Simulation summary

[r2SCAN+rVV10] Sc2NiSi (2 1 0) surface [Fm-3m], non-spin-polarized (remark: perhaps lowered by a distortion): surface energy γ = 1.56 J/m^2
[r2SCAN meta-GGA] PON (phosphorus oxynitride) [P1]: average QTAIM atomic volume of P = 3.1 Å³, average QTAIM atomic volume of O = 15.1 Å³, average QTAIM atomic volume of N = 19.2 Å³
[HSE06 with spin–orbit coupling] ScSiTe3 [P-31m]: Seebeck coefficient S (undoped, DOS scattering, 600 K) = 547 μV/K, Seebeck coefficient S (undoped, DOS scattering, 900 K) = 338 μV/K
[optPBE-vdW] Sr2Ca2Zn3 [R-3m], (10-11) surface, 8.9 Å film: surface energy γ = 0.63 J/m^2
[DFT (PBEsol)] Cs2RbCoO6 [Fm-3m]: magnetization M = 0.60 μB per atom
[r2SCAN+rVV10 with HSE06 band edges] Mg2ZnTe3 [Cc], N on Te's site, site 4a at 0.38 0.24 0.62, in the growth that favours it most (remark: further charges may be stable): defect formation energy at mid-gap = 1.37 eV
[DFT (PBEsol)] Zr2NbSi2 [P4/mbm], under uniaxial strain of -1.2% in the [110] direction: mean atomic volume = 17.2 Å^3/atom
[r2SCAN+rVV10] film of WC(10-10) on BeAl2O4(100) (remark: this method failed a lab check: work of separation): work per unit area to separate the interface into two free surfaces = 1.33 J/m^2
[r2SCAN meta-GGA] SrAgAlSn2 [I-4m2]: ρλ product along the least favorable axis = 39.3 ×10⁻¹⁶ Ω m²
[r2SCAN+U] CdMnPuO6 [P-31c]: magnitude of ms(Mn) with SOC = 2.60 μ_B, magnitude of ms(Pu) with SOC = 2.05 μ_B, total spin moment M_spin with spin–orbit coupling (SOC) = 4.91 μB per formula unit
[HSE06 with spin–orbit coupling] SrGeOSe2 [P2_12_12_1], holes: thermoelectric power (TEP) at 300 K with doping of 1e+18 per cubic centimetre = 501 μV/K, thermoelectric power (TEP) at 300 K with doping of 1e+19 per cubic centimetre = 306 μV/K, thermoelectric power (TEP) at 300 K with doping of 1e+20 per cubic centimetre = 136 μV/K, thermoelectric power (TEP) at 300 K with doping of 1e+21 per cubic centimetre = 47 μV/K
[r2SCAN+U] BaMnAlF7 [C2/c]: Ba RMS displacement per axis at 0 K = 0.039 Å, Mn RMS displacement per axis at 0 K = 0.047 Å, Al RMS displacement per axis at 0 K = 0.046 Å, F RMS displacement per axis at 0 K = 0.065 Å
[DFT (PBEsol)] ZrGe2 (zirconium digermanide) [P6_222]: E_f = -0.62 eV atom⁻¹
[r2SCAN+rVV10] C15H16N4O4 [C222_1]: energy above the ground-state hull = 229 meV atom⁻¹, E_coh per atom = 4.93 eV atom⁻¹, density = 1.49 g/cm3
[DD-RSH-CAM with spin-orbit coupling] TlNbO2F2 [Pc]: computed DD-RSH-CAM direct–fundamental gap difference Eg,dir − Eg = 0.01 eV
[r2SCAN with HSE06 band edges] ceria (CeO2) [Fm-3m], interstitial Ru, in the growth that favours it most (remark: further charges may be stable): formation energy at the VBM for charge state +4 = -6.20 eV, formation energy at the VBM for charge state +3 = -4.17 eV, formation energy at the VBM for charge state +2 = -1.96 eV
[r2SCAN with HSE06 band edges] polar orthorhombic zirconia, substitutional titanium impurity at the zirconium site (TiZr): PL band width W(300 K) for hole capture by the -1 state = 0.64 eV
[r2SCAN meta-GGA] CuNb2AsS2 [P-3m1]: density = 5.98 g/cm3, E_coh per atom = 5.00 eV atom⁻¹, DOS(EF) = 0.118 per eV per atom
[r2SCAN meta-GGA] VPt6In [P4/mmm]: elastic constant C11 = 326 GPa, elastic constant C12 = 193 GPa, elastic constant C13 = 188 GPa, elastic constant C33 = 315 GPa, elastic constant C44 = 94.4 GPa, elastic constant C66 = 111 GPa
[mTASK] Zn2Ge2P2SbAs [P1] (remark: doubtful): me* = 0.20 m_e
[r2SCAN meta-GGA] Mg3Al8 [C2/m]: intraband plasma frequency = 8.93 eV, root-mean-square Fermi velocity = 11.9 ×10⁵ m/s, ρ0 × λ = 7.70 ×10⁻¹⁶ Ω m², lowest free-carrier plasma energy = 8.62 eV, largest principal plasma frequency = 9.15 eV, resistivity × MFP along the best axis = 7.42 ×10⁻¹⁶ Ω m²
[DSH] C6H5IN2 [P-1], at 4 GPa: computed electronic band gap = 2.84 eV
[r2SCAN+rVV10] amorphous Si80Al20 oxynitride with 80% N (remark: a learned potential made the glass; this method failed its lab check; its conductivities tend to be low): AF thermal conductivity at 300 K = 1.35 W/m·K, thermal diffusivity D at T = 300 K = 0.647 mm²/s
[r2SCAN+rVV10] film of MoO3(100) on RbI(110): work per unit area to separate the interface into two free surfaces = 0.23 J/m^2, shortest film–substrate distance = 2.92 Å, interface dipole potential = 0.92 eV
[r2SCAN meta-GGA] Cu2Ag5Au5 [C2/m]: E_f = -0.02 eV atom⁻¹
[r2SCAN+rVV10] LaPTe [P21/m]: Vzz(La) = -6.78 ×10²¹ V/m², EFG asymmetry (La) = 0.55, abs(CQ) for La = 33.8 MHz, highest pure quadrupole resonance frequency of lanthanum = 7.00 MHz, Vzz(P) = -12.0 ×10²¹ V/m², EFG asymmetry (P) = 0.93
[r2SCAN meta-GGA] LaMg2CuAu4 [R-3m]: Vzz(La) = -2.24 ×10²¹ V/m², EFG asymmetry (La) = 0.00, abs(CQ) for La = 11.2 MHz, highest pure quadrupole resonance frequency of lanthanum = 2.39 MHz, Vzz(Mg) = 1.33 ×10²¹ V/m², EFG asymmetry (Mg) = 0.00
[r2SCAN meta-GGA] Ti2NbSi2 [P4/mbm]: G = 110 GPa, modulus of elasticity in tension = 270 GPa
[r2SCAN+rVV10 with HSE06 band edges] Cu(001) on Al2O3(01−12) (corundum structure): Schottky barrier height for electrons = 4.06 eV; vs measured: Cu on Al2O3 (amorphous): Schottky barrier for electrons 3.6 eV (ALD film on (100) Si, not crystallized, internal photoemission)
[r2SCAN+U+rVV10 and HSE06] K3NaFeCl6 [C2/c]: electronic dielectric constant = 2.57, ε0 − ε∞ = 3.00, optical index n = 1.60, birefringence = 0.005, reflectance in the transparent region below the gap = 0.054, electronic polarizability = 22.9 Å³ per formula unit; vs measured: K3NaFeCl6 (phase not stated): refractive index 1.589; K3NaFeCl6 (rinneite, R-3c): size of the birefringence 0.001 (single crystal, at 589 nm)
[r2SCAN+rVV10] Ca5Sn2Bi [I4/mcm]: bulk elastic modulus = 37 GPa
[r2SCAN meta-GGA] TiNb2Ru3 [P4/mmm]: cell parameter a = 3.069 Å, c lattice constant = 9.740 Å